SrCuPuO5 (C2/c)
functional: DFT (r2SCAN)
volume: 15 Å3/atom

C15 YRh₂
functional: DFT (r2SCAN)
TCR at 300 K: 0.36 % per K
ρ(77 K): 4.2 μΩ-cm
300 K resistivity of a 8 nm line along the most conductive of the three axes: 45 μΩ-cm
electronic mean free path λ at T = 300 K weighted by contribution to the current: 6.7 nm
Drude momentum relaxation time at 300 K: 14 fs
electronic contribution to the thermal conductivity at 300 K (Wiedemann–Franz law): 30 W/mK

tetragonal YBi₂O₄I (P4/mmm)
functional: r2SCAN + spin-orbit coupling
spin splitting of the valence band: 0.00 meV
valence-band spin-splitting strength αv: 0.00 eV Å
CB spin splitting: 0.00 meV
conduction-band spin-splitting coefficient α: 0.00 eV Å

Ag2In2TeS3 (C2)
functional: r2SCAN+rVV10
distance to the convex hull: 43 meV/atom
cohesive energy: 3.40 eV/atom
calculated density: 5.29 g/cm3
formation energy with SOC: -0.477 eV/atom

monoclinic Y₂CrTiO₆ (P2₁/c)
functional: r2SCAN+U
shear modulus G: 89.4 GPa
elastic modulus (E): 233 GPa
Poisson ratio (ν): 0.31
calculated density: 5.50 g/cm3
B: 199 GPa
A^U: 0.12

tetragonal Pd₂PtAu (P4/mmm)
functional: optB86b-vdW
frequency of the lowest Γ-point optical mode (negative values denote imaginary frequencies): 73.20 1/cm

Pnma YFeO3(100) on F-43m ZnS(110)
functional: r2SCAN+rVV10
ideal work of separation: 1.19 J m⁻²
shortest nearest-neighbor distance across the interface: 2.00 Å
interfacial dipole shift: -1.20 eV

orthorhombic LiTbO₂ (Pnma), 300 K
functional: DFT (r2SCAN)
ω at 50% κph accumulation: 53 1/cm
ω at 90% κph accumulation: 156 1/cm